Calculated properties

With r2SCAN+U, we obtain for Na3Co(AsO4)(BO3) in P21/m a mean Bader charge (Na) of 0.89 e, a mean Bader charge (Co) of 1.55 e, a mean Bader charge (B) of 2.39 e, a mean Bader charge (As) of 2.81 e and a mean Bader charge (O) of -1.35 e. Calculations on LaFeP₂ in P4/nmm, tetragonal with r2SCAN yield a mean Bader charge (La) of 1.55 e, a mean Bader charge (Fe) of 0.43 e and a mean Bader charge (P) of -0.99 e. With r2SCAN+rVV10, we obtain for RbAgVTe3 in P21/m a mean Bader charge (Rb) of 0.78 e, a mean Bader charge (Ag) of 0.05 e, a mean Bader charge (V) of 1.20 e and a mean Bader charge (Te) of -0.68 e. Calculations on Zn₃(PO₄)₂·4H₂O in P1̄, triclinic with r2SCAN yield a mean Bader charge (Zn) of 1.41 e, a mean Bader charge (H) of 0.64 e, a mean Bader charge (P) of 3.87 e and a mean Bader charge (O) of -1.43 e. Calculations on K₂U₂VSe₆ in C2/m, monoclinic with r2SCAN+rVV10 yield a mean Bader charge (K) of 0.81 e, a mean Bader charge (U) of 1.93 e, a mean Bader charge (V) of 1.30 e and a mean Bader charge (Se) of -1.13 e. With r2SCAN, we obtain for La₆CoIrIn₂ in I4/mmm, tetragonal a mean Bader charge (La) of 1.15 e, a mean Bader charge (Co) of -1.41 e, a mean Bader charge (Ir) of -1.83 e and a mean Bader charge (In) of -1.82 e. With r2SCAN, we obtain for Sc₂Ta₃C₄ in C2/m, monoclinic a mean Bader charge (Sc) of 1.58 e, a mean Bader charge (Ta) of 1.65 e and a mean Bader charge (C) of -2.02 e. Calculations on Ag3InCl7 in Cm with r2SCAN+rVV10 yield a mean Bader charge (Ag) of 0.72 e, a mean Bader charge (In) of 1.72 e and a mean Bader charge (Cl) of -0.56 e. Calculations on Y₂ScAlO in P4/mmm, tetragonal with r2SCAN yield a mean Bader charge (Y) of 1.33 e, a mean Bader charge (Sc) of 1.21 e, a mean Bader charge (Al) of -2.26 e and a mean Bader charge (O) of -1.60 e. Calculations on CsCaNpCl6 in P-31c with r2SCAN+U yield a mean Bader charge (Cs) of 0.91 e, a mean Bader charge (Ca) of 1.60 e, a mean Bader charge (Np) of 2.12 e and a mean Bader charge (Cl) of -0.77 e. Calculations on Tl₃BSe₃ in P2₁/m, monoclinic with r2SCAN+rVV10 yield a mean Bader charge (Tl) of 0.54 e, a mean Bader charge (B) of 0.91 e and a mean Bader charge (Se) of -0.85 e. With r2SCAN+rVV10, we obtain for Sr8SbP4 in C2/m a mean Bader charge (Sr) of 1.35 e, a mean Bader charge (Sb) of -2.26 e and a mean Bader charge (P) of -2.13 e. With r2SCAN+rVV10, we obtain for C₁₃H₁₁NO in P1̄, triclinic a mean Bader charge (C) of 0.11 e, a mean Bader charge (H) of 0.10 e, a mean Bader charge (O) of -1.24 e and a mean Bader charge (N) of -1.32 e. Calculations on LiMgPtSb in F4̄3m, cubic with r2SCAN yield a mean Bader charge (Li) of 0.86 e, a mean Bader charge (Mg) of 1.61 e, a mean Bader charge (Pt) of -1.96 e and a mean Bader charge (Sb) of -0.52 e. With r2SCAN, we obtain for ordered CeIr₂Ge₀.₅Si₁.₅ in P4̄m2, tetragonal a mean Bader charge (Ce) of 1.63 e, a mean Bader charge (Ir) of -1.59 e, a mean Bader charge (Ge) of 0.32 e and a mean Bader charge (Si) of 0.93 e. With r2SCAN, we obtain for Y₂Co₅Ga₂ in R3̄m, rhombohedral a mean Bader charge (Y) of 1.58 e, a mean Bader charge (Co) of -0.56 e and a mean Bader charge (Ga) of -0.20 e.